DFT results

[DFT-r2SCAN] CaRuSi (space group Pnma): net magnetic moment = 0.00 μB per formula unit
[DFT-r2SCAN] Li2NiW2O8 (space group P-1): net magnetic moment = 0.00 μB per formula unit
[DFT-r2SCAN] Rh3Be4 (space group I4/mmm): net magnetic moment = 0.00 μB per formula unit
[DFT-r2SCAN] Ti2TcAl (space group Fm-3m): net magnetic moment = 0.00 μB per formula unit
[DFT-HSE06] BaCo2Ge (space group P63/mmc) (remark: another spin order may be lower): net magnetic moment = 3.73 μB per formula unit
[DFT-r2SCAN] RhNbO4 (space group I41md): net magnetic moment = 0.00 μB per formula unit
[r2SCAN+rVV10] Bi2CdO4 (space group P42/mbc): net magnetic moment = 0.00 μB per formula unit
[DFT-r2SCAN] Ta6Ni16Ge3As4 (space group I4/mmm): net magnetic moment = 0.00 μB per formula unit
[DFT-r2SCAN] Li2AcAlS4 (space group I-42m): net magnetic moment = 0.00 μB per formula unit
[rev-vdW-DF2] Tl2IBr (space group Fm-3m): net magnetic moment = 0.00 μB per formula unit
[DFT-r2SCAN] ThSeS (space group Pnma): net magnetic moment = 0.00 μB per formula unit
[DFT-r2SCAN] YScMnNiIr (space group Cc): net magnetic moment = 0.00 μB per formula unit
[DFT-r2SCAN] Cu4MgNiGa2S8 (space group I-4m2): net magnetic moment = 0.00 μB per formula unit
[r2SCAN+U+rVV10] layered lithium cobalt oxide: net magnetic moment = 0.00 μB per formula unit
[r2SCAN+rVV10] MgFe2Se4 (space group I-4): net magnetic moment = 0.00 μB per formula unit
[r2SCAN+rVV10] TiV2O4 (space group Fd-3m): net magnetic moment = 0.00 μB per formula unit